At the r²SCAN+U level, the (11-1) surface of FeO (C2/c) (O termination above 2 Fe) shows a moment within spheres of topmost atoms (Fe) of 3.18 μB.